Task: estimate the r2SCAN result for YSc3 (P-6m2).
Answer: mean atoms-in-molecules (AIM) charge on Y -0.24 e

Task: estimate the r2SCAN result for ZrRhPdAl (I-4m2).
Answer: mean atoms-in-molecules (AIM) charge on Zr 1.65 e, mean atoms-in-molecules (AIM) charge on Rh -1.55 e, mean atoms-in-molecules (AIM) charge on Pd -1.25 e and mean atoms-in-molecules (AIM) charge on Al 1.15 e

Q: What does r2SCAN+rVV10 give for Rb2KAgCl4 (Cmcm)?
A: The mean atoms-in-molecules (AIM) charge on Rb is 0.84 e, the mean atoms-in-molecules (AIM) charge on K is 0.88 e, the mean atoms-in-molecules (AIM) charge on Ag is 0.53 e and the mean atoms-in-molecules (AIM) charge on Cl is -0.77 e.

Task: estimate the r2SCAN+U+rVV10 result for NiCo3O8 (R-3m).
Answer: mean atoms-in-molecules (AIM) charge on Ni 1.55 e, mean atoms-in-molecules (AIM) charge on Co 1.69 e and mean atoms-in-molecules (AIM) charge on O -0.83 e

Task: estimate the r2SCAN result for CaHf7O15 (P-1).
Answer: mean atoms-in-molecules (AIM) charge on Ca 1.61 e, mean atoms-in-molecules (AIM) charge on Hf 2.72 e and mean atoms-in-molecules (AIM) charge on O -1.38 e

Q: What does r2SCAN+U give for ordered Sr0.25Ca0.75VO3 (Pm)?
A: The mean atoms-in-molecules (AIM) charge on Sr is 1.61 e, the mean atoms-in-molecules (AIM) charge on Ca is 1.62 e, the mean atoms-in-molecules (AIM) charge on V is 2.21 e and the mean atoms-in-molecules (AIM) charge on O is -1.27 e.

Task: estimate the r2SCAN result for Ti7Nb3Ga3Sb3 (P-62m).
Answer: mean atoms-in-molecules (AIM) charge on Ti 1.01 e, mean atoms-in-molecules (AIM) charge on Nb 0.51 e, mean atoms-in-molecules (AIM) charge on Ga -1.27 e and mean atoms-in-molecules (AIM) charge on Sb -1.60 e

Q: What does r2SCAN give for PrAu2Si2 (I4/mmm)?
A: The mean atoms-in-molecules (AIM) charge on Pr is 1.62 e, the mean atoms-in-molecules (AIM) charge on Au is -0.88 e and the mean atoms-in-molecules (AIM) charge on Si is 0.07 e.

Task: estimate the r2SCAN result for Sc8Ni2Zn (C2/m).
Answer: mean atoms-in-molecules (AIM) charge on Sc 0.88 e, mean atoms-in-molecules (AIM) charge on Ni -2.56 e and mean atoms-in-molecules (AIM) charge on Zn -1.93 e

Task: estimate the r2SCAN result for Ba2PtAg2 (C2/m).
Answer: mean atoms-in-molecules (AIM) charge on Ba 1.25 e, mean atoms-in-molecules (AIM) charge on Pt -1.23 e and mean atoms-in-molecules (AIM) charge on Ag -0.64 e

Task: estimate the r2SCAN result for Ba3Pt8Sn (R3m).
Answer: mean atoms-in-molecules (AIM) charge on Ba 1.25 e, mean atoms-in-molecules (AIM) charge on Pt -0.56 e and mean atoms-in-molecules (AIM) charge on Sn 0.70 e

Task: estimate the r2SCAN+U result for CaV5O7 (P21/c).
Answer: mean atoms-in-molecules (AIM) charge on Ca 1.56 e, mean atoms-in-molecules (AIM) charge on V 1.66 e and mean atoms-in-molecules (AIM) charge on O -1.41 e

Q: What does r2SCAN+rVV10 give for orthorhombic C2Cl6?
A: The mean atoms-in-molecules (AIM) charge on C is 0.42 e and the mean atoms-in-molecules (AIM) charge on Cl is -0.14 e.

Task: estimate the r2SCAN result for SrCa3Sn12 (P4/mmm).
Answer: mean atoms-in-molecules (AIM) charge on Sr 1.28 e, mean atoms-in-molecules (AIM) charge on Ca 1.33 e and mean atoms-in-molecules (AIM) charge on Sn -0.44 e

Q: What does r2SCAN give for SrZn2Ge2 (I4/mmm)?
A: The mean atoms-in-molecules (AIM) charge on Sr is 1.40 e, the mean atoms-in-molecules (AIM) charge on Zn is 0.12 e and the mean atoms-in-molecules (AIM) charge on Ge is -0.82 e.

Task: estimate the r2SCAN result for CaScNi10 (Pmmm).
Answer: mean atoms-in-molecules (AIM) charge on Ca 1.35 e, mean atoms-in-molecules (AIM) charge on Sc 1.68 e and mean atoms-in-molecules (AIM) charge on Ni -0.30 e